* CaS₃Zn₂ (C2/m, #12): DFT (PBEsol) frequency of the lowest Γ-point optical mode (negative values denote imaginary frequencies) -54.01 1/cm, mean clamped-ion dielectric constant 8.051, directionally averaged long-wavelength refractive index 2.837
* Ca₂K₃MoO₆ (C2/m, #12): r2SCAN+U Ca-site Vzz 3.43 ×10²¹ V/m², asymmetry parameter of the electric field gradient at Ca 0.23, Ca NQCC (absolute value) 3.39 MHz, highest Ca NQR frequency 0.722 MHz, Mo-site Vzz 5.84 ×10²¹ V/m², asymmetry parameter of the electric field gradient at Mo 0.18
* Cd₄SSe₃Te₂Zn₂ (Cm, #8): MACE-MPA-0 (machine-learned potential) heat of formation -0.54 eV atom⁻¹
* Cs₃H₄K (Cmmm, #65): r2SCAN+rVV10 E above hull 22 meV atom⁻¹, cohesive energy Ec 1.86 eV atom⁻¹, ρ_calc 3.17 g cm⁻³